According to LDA, GeSe (F-43m) has a formation energy of 0.12 eV atom⁻¹. Measurements on GeSe (Pnma) find a formation enthalpy of -50.3 kJ/mol (298.15 K, fluorine combustion calorimetry).

At the r2SCAN level, Mn4RhAu3 (I4/mmm) (remark: not the ground state; doubtful: it relaxed to a cell whose proportions differ from the given one's by over 8%) shows a formation energy of -0.32 eV atom⁻¹.

According to SevenNet-l3i5+D3(BJ) (machine-learned potential), Sb8S9 (R-3m) has a formation energy of -0.32 eV atom⁻¹.

At the r2SCAN+rVV10 level, BTe3O3F15 (P6_3/m) shows a formation energy of -2.15 eV atom⁻¹.

At the r2SCAN level, AgCd2WO6 (C2/m) shows a formation energy of -1.45 eV atom⁻¹.

According to r2SCAN, Pd6Au2Zn (C2/m) has a formation energy of -0.21 eV atom⁻¹.

At the r2SCAN+rVV10 level, C4H4Ag2O4S (P2_1/c) shows a formation energy of -0.52 eV atom⁻¹.

At the HSE06+D3 level, K2PtTe2 (Immm) shows a formation energy of -0.94 eV atom⁻¹.

According to r2SCAN, Sr3Ag4Sn4 (Immm) has a formation energy of -0.46 eV atom⁻¹.

At the B3LYP level, Li2In2GeS6 (Cc) shows a formation energy of -0.92 eV atom⁻¹.

At the r2SCAN level, Zr3FeCo8 (R3m) shows a formation energy of -0.18 eV atom⁻¹.

At the r2SCAN level, ZrFeP (Pnma) shows a formation energy of -1.02 eV atom⁻¹.